Task: estimate the HSE06 + SOC result for electrons in the conduction band of CaBi2O4 (C2/m).
Answer: highest power factor over relaxation time (300 K) 3.6 ×10¹⁰ W/(m K² s), highest power factor over relaxation time (600 K) 10 ×10¹⁰ W/(m K² s) and highest power factor over relaxation time (900 K) 18 ×10¹⁰ W/(m K² s)

Q: What does r²SCAN + SOC give for hole-type charge carriers in Cs2PtC2 (P-3m1) (remark: The undoped crystal's own electrons and holes change the coefficient by 10 μV/K or more up to 10¹⁸ per cm³ at 900 K, and the second set's often at heavier doping and lower temperature too. Those values hang on the gap, and on giving electrons and holes the same relaxation time. r2SCAN usually makes a gap too narrow. HSE06 gives these bands a gap of 1.53 eV)?
A: The highest power factor over relaxation time (300 K) is 57 ×10¹⁰ W/(m K² s), the highest power factor over relaxation time (600 K) is 79 ×10¹⁰ W/(m K² s) and the highest power factor over relaxation time (900 K) is 96 ×10¹⁰ W/(m K² s).

Q: What does HSE06 + SOC give for hole-type charge carriers in Cu2GaBS4 (I-4)?
A: The highest power factor over relaxation time (with a coefficient of at least 100 microvolt per K, 300 K) is 23 ×10¹⁰ W/(m K² s).

Q: What does r²SCAN + SOC give for holes in NbBO4 (I41/amd)?
A: The highest power factor over relaxation time (300 K) is 9.9 ×10¹⁰ W/(m K² s), the highest power factor over relaxation time (600 K) is 24 ×10¹⁰ W/(m K² s) and the highest power factor over relaxation time (900 K) is 42 ×10¹⁰ W/(m K² s).

Q: What does HSE06 + SOC give for electrons in the conduction band of Ba3Y4O9 (R32)?
A: The highest power factor over relaxation time (with a coefficient of at least 100 microvolt per K, 300 K) is 3.6 ×10¹⁰ W/(m K² s).

Q: What does r²SCAN + SOC give for electrons in PON (I212121)?
A: The highest power factor over relaxation time (300 K) is 9.4 ×10¹⁰ W/(m K² s), the highest power factor over relaxation time (600 K) is 29 ×10¹⁰ W/(m K² s) and the highest power factor over relaxation time (900 K) is 51 ×10¹⁰ W/(m K² s).

Q: What does HSE06 + SOC give for holes in AlCl3 (C2/m)?
A: The highest power factor over relaxation time (300 K) is 16 ×10¹⁰ W/(m K² s), the highest power factor over relaxation time (600 K) is 28 ×10¹⁰ W/(m K² s) and the highest power factor over relaxation time (900 K) is 32 ×10¹⁰ W/(m K² s).

Q: What does r²SCAN + SOC give for electrons in the conduction band of LaPt2B (P6222) (remark: The undoped crystal's own electrons and holes change the coefficient by 10 μV/K or more up to 10²¹ per cm³ at 300 K, up to 10²¹ at 600 K and up to 10²¹ at 900 K, and the second set's often at heavier doping and lower temperature too. Those values hang on the overlap, and on giving electrons and holes the same relaxation time. r2SCAN can close a real gap. HSE06 gives these bands no gap)?
A: The highest power factor over relaxation time (300 K) is 0.013 ×10¹⁰ W/(m K² s), the highest power factor over relaxation time (600 K) is 0.19 ×10¹⁰ W/(m K² s) and the highest power factor over relaxation time (900 K) is 0.54 ×10¹⁰ W/(m K² s).

Task: estimate the r²SCAN + SOC result for electrons in the conduction band of Ag2HgSiTe2Se2 (C2) (remark: The undoped crystal's own electrons and holes change the coefficient by 10 μV/K or more up to 10¹⁹ per cm³ at 900 K, and the second set's often at heavier doping and lower temperature too. Those values hang on the gap, and on giving electrons and holes the same relaxation time. r2SCAN usually makes a gap too narrow. HSE06 gives these bands a gap of 0.88 eV).
Answer: highest power factor over relaxation time (with a coefficient of at least 100 microvolt per K, 300 K) 1.5 ×10¹⁰ W/(m K² s)

Task: estimate the r²SCAN + SOC result for hole-type charge carriers in cesium lead tribromide (CsPbBr3) (P4/mbm).
Answer: highest power factor over relaxation time (300 K) 1.7 ×10¹⁰ W/(m K² s), highest power factor over relaxation time (600 K) 5.8 ×10¹⁰ W/(m K² s) and highest power factor over relaxation time (900 K) 12 ×10¹⁰ W/(m K² s)

Q: What does HSE06 + SOC give for electrons in the conduction band of Heusler Ru2NbAl?
A: The highest power factor over relaxation time (300 K) is 5.3 ×10¹⁰ W/(m K² s), the highest power factor over relaxation time (600 K) is 15 ×10¹⁰ W/(m K² s) and the highest power factor over relaxation time (900 K) is 28 ×10¹⁰ W/(m K² s).

Q: What does HSE06 + SOC give for electrons in the conduction band of bismuth diselenide (BiSe2) (C2/m)?
A: The highest power factor over relaxation time (with a coefficient of at least 100 microvolt per K, 300 K) is 2.6 ×10¹⁰ W/(m K² s), the highest power factor over relaxation time (with a coefficient of at least 100 microvolt per K, 600 K) is 7.0 ×10¹⁰ W/(m K² s) and the highest power factor over relaxation time (with a coefficient of at least 100 microvolt per K, 900 K) is 24 ×10¹⁰ W/(m K² s).

Task: estimate the HSE06 + SOC result for hole-type charge carriers in K2Se2O7 (C2/c) (remark: The holes are so heavy that they may hop rather than move in bands, which the calculation assumes).
Answer: highest power factor over relaxation time (300 K) 3.4 ×10¹⁰ W/(m K² s), highest power factor over relaxation time (600 K) 3.7 ×10¹⁰ W/(m K² s) and highest power factor over relaxation time (900 K) 3.5 ×10¹⁰ W/(m K² s)

Task: estimate the r²SCAN + SOC result for electrons in the conduction band of Cu3AsSeS3 (Cm) (remark: The undoped crystal's own electrons and holes change the coefficient by 10 μV/K or more up to 10²⁰ per cm³ at 300 K, up to 10²⁰ at 600 K and up to 10²¹ at 900 K, and the second set's often at heavier doping and lower temperature too. Those values, of which some even have their sign reversed, hang on the overlap, and on giving electrons and holes the same relaxation time. r2SCAN can close a real gap. HSE06 gives these bands a gap of 0.39 eV).
Answer: highest power factor over relaxation time (300 K) 2.8 ×10¹⁰ W/(m K² s), highest power factor over relaxation time (600 K) 9.7 ×10¹⁰ W/(m K² s) and highest power factor over relaxation time (900 K) 11 ×10¹⁰ W/(m K² s)

Q: What does r²SCAN + SOC give for hole-type charge carriers in LiInSi2O6 (C2/c) (remark: The holes are so heavy that they may hop rather than move in bands, which the calculation assumes)?
A: The highest power factor over relaxation time (300 K) is 11 ×10¹⁰ W/(m K² s), the highest power factor over relaxation time (600 K) is 16 ×10¹⁰ W/(m K² s) and the highest power factor over relaxation time (900 K) is 18 ×10¹⁰ W/(m K² s).

Task: estimate the r²SCAN + SOC result for hole-type charge carriers in LaV3O9 (P21/m) (remark: The holes are so heavy that they may hop rather than move in bands, which the calculation assumes).
Answer: highest power factor over relaxation time (300 K) 10 ×10¹⁰ W/(m K² s), highest power factor over relaxation time (600 K) 11 ×10¹⁰ W/(m K² s) and highest power factor over relaxation time (900 K) 11 ×10¹⁰ W/(m K² s)

Q: What does r²SCAN + SOC give for hole-type charge carriers in BaZn2(BO3)2 (P212121) (remark: The holes are so heavy that they may hop rather than move in bands, which the calculation assumes)?
A: The highest power factor over relaxation time (300 K) is 7.7 ×10¹⁰ W/(m K² s), the highest power factor over relaxation time (600 K) is 7.6 ×10¹⁰ W/(m K² s) and the highest power factor over relaxation time (900 K) is 7.3 ×10¹⁰ W/(m K² s).

Task: estimate the HSE06 + SOC result for hole-type charge carriers in scandium sesquisulfide (Sc2S3) (C2/m).
Answer: highest power factor over relaxation time (with a coefficient of at least 100 microvolt per K, 300 K) 7.0 ×10¹⁰ W/(m K² s)

Task: estimate the r²SCAN + SOC result for hole-type charge carriers in cyclopentadienylcesium (C5H5Cs) (Pnma) (remark: The holes are so heavy that they may hop rather than move in bands, which the calculation assumes).
Answer: highest power factor over relaxation time (300 K) 18 ×10¹⁰ W/(m K² s), highest power factor over relaxation time (600 K) 20 ×10¹⁰ W/(m K² s) and highest power factor over relaxation time (900 K) 20 ×10¹⁰ W/(m K² s)

Task: estimate the HSE06 + SOC result for holes in K2Pb2Ge2O7 (P-3).
Answer: highest power factor over relaxation time (300 K) 11 ×10¹⁰ W/(m K² s), highest power factor over relaxation time (600 K) 18 ×10¹⁰ W/(m K² s) and highest power factor over relaxation time (900 K) 21 ×10¹⁰ W/(m K² s)

Q: What does HSE06 + SOC give for electrons in the conduction band of Ag2GeS3 (Cmc21)?
A: The highest power factor over relaxation time (300 K) is 1.8 ×10¹⁰ W/(m K² s), the highest power factor over relaxation time (600 K) is 4.9 ×10¹⁰ W/(m K² s) and the highest power factor over relaxation time (900 K) is 8.3 ×10¹⁰ W/(m K² s).

Task: estimate the r²SCAN + SOC result for hole-type charge carriers in ordered Sr0.5Ca1.5Sn (Pmc21) (remark: The undoped crystal's own electrons and holes change the coefficient by 10 μV/K or more up to 10¹⁸ per cm³ at 600 K and up to 10¹⁹ at 900 K, and the second set's often at heavier doping and lower temperature too. Those values, of which some even have their sign reversed, hang on the gap, and on giving electrons and holes the same relaxation time. r2SCAN usually makes a gap too narrow. HSE06 gives these bands a gap of 0.57 eV).
Answer: highest power factor over relaxation time (300 K) 4.8 ×10¹⁰ W/(m K² s), highest power factor over relaxation time (600 K) 10 ×10¹⁰ W/(m K² s) and highest power factor over relaxation time (900 K) 15 ×10¹⁰ W/(m K² s)

Q: What does r²SCAN + SOC give for electrons in the conduction band of cubic K2LiAlF6?
A: The highest power factor over relaxation time (300 K) is 3.1 ×10¹⁰ W/(m K² s), the highest power factor over relaxation time (600 K) is 8.8 ×10¹⁰ W/(m K² s) and the highest power factor over relaxation time (900 K) is 16 ×10¹⁰ W/(m K² s).

Q: What does HSE06 + SOC give for electrons in the conduction band of Y2ZnTiO6 (P21/c)?
A: The highest power factor over relaxation time (300 K) is 5.1 ×10¹⁰ W/(m K² s), the highest power factor over relaxation time (600 K) is 11 ×10¹⁰ W/(m K² s) and the highest power factor over relaxation time (900 K) is 14 ×10¹⁰ W/(m K² s).

Q: What does HSE06 + SOC give for hole-type charge carriers in LiSrSbS3 (P21/c)?
A: The highest power factor over relaxation time (with a coefficient of at least 100 microvolt per K, 300 K) is 6.2 ×10¹⁰ W/(m K² s).

Task: estimate the HSE06 + SOC result for electrons in the conduction band of Ag2HgSnTeS3 (Cm).
Answer: highest power factor over relaxation time (with a coefficient of at least 100 microvolt per K, 900 K) 6.7 ×10¹⁰ W/(m K² s)

Q: What does r²SCAN + SOC give for electrons in the conduction band of Cd4TeSeS2 (I-42m)?
A: The highest power factor over relaxation time (300 K) is 1.3 ×10¹⁰ W/(m K² s), the highest power factor over relaxation time (600 K) is 3.7 ×10¹⁰ W/(m K² s) and the highest power factor over relaxation time (900 K) is 6.7 ×10¹⁰ W/(m K² s).

Q: What does HSE06 + SOC give for electrons in Ba3P2S8 (P-3m1)?
A: The highest power factor over relaxation time (with a coefficient of at least 100 microvolt per K, 300 K) is 3.6 ×10¹⁰ W/(m K² s).

Task: estimate the r²SCAN + SOC result for electrons in the conduction band of atokite (Pd3Sn) (remark: The undoped crystal's own electrons and holes change the coefficient by 10 μV/K or more up to 10²¹ per cm³ at 300 K, up to 10²¹ at 600 K and up to 10²¹ at 900 K, and the second set's often at heavier doping and lower temperature too. Those values, of which some even have their sign reversed, hang on the overlap, and on giving electrons and holes the same relaxation time).
Answer: highest power factor over relaxation time (900 K) 0.0070 ×10¹⁰ W/(m K² s)

Task: estimate the HSE06 + SOC result for electrons in the conduction band of K2Al2O3F2 (C2/m).
Answer: highest power factor over relaxation time (300 K) 2.9 ×10¹⁰ W/(m K² s), highest power factor over relaxation time (600 K) 8.2 ×10¹⁰ W/(m K² s) and highest power factor over relaxation time (900 K) 15 ×10¹⁰ W/(m K² s)

Task: estimate the r²SCAN + SOC result for electrons in the conduction band of CuTaO3 (R-3) (remark: The undoped crystal's own electrons and holes change the coefficient by 10 μV/K or more up to 10¹⁸ per cm³ at 900 K, and the second set's often at heavier doping and lower temperature too. Those values hang on the gap, and on giving electrons and holes the same relaxation time. r2SCAN usually makes a gap too narrow. HSE06 gives these bands a gap of 2.93 eV).
Answer: highest power factor over relaxation time (300 K) 35 ×10¹⁰ W/(m K² s), highest power factor over relaxation time (600 K) 42 ×10¹⁰ W/(m K² s) and highest power factor over relaxation time (900 K) 41 ×10¹⁰ W/(m K² s)

Task: estimate the r²SCAN + SOC result for holes in MoTeO6 (R-3).
Answer: highest power factor over relaxation time (300 K) 21 ×10¹⁰ W/(m K² s), highest power factor over relaxation time (600 K) 43 ×10¹⁰ W/(m K² s) and highest power factor over relaxation time (900 K) 56 ×10¹⁰ W/(m K² s)